| formula | symmetry | system | functional | result |
|---|---|---|---|---|
| Ge2TeI2 | R-3m, no. 166 | carriers: both | HSE06 | hole Fermi surface complexity factor (HSE06) 1.1; assured hole complexity factor calculated with the HSE06 hybrid functional 1.1; minimum vertical separation between the two highest valence bands near the VBM (HSE06) 0.86 eV |
| Si(SO4)2 | P-3, no. 147 | - | HSE06 | hole Fermi surface complexity factor (HSE06) 2.3; minimum effective mass of holes over all directions at the HSE06 level 2.17 m0; m_h* in the heaviest direction (HSE06) 5.18 m0; minimum vertical separation between the two highest valence bands near the VBM (HSE06) 0.02 eV; assured hole complexity factor calculated with the HSE06 hybrid functional 2.1; assured HSE06 hole DOS effective mass 4.64 m0 |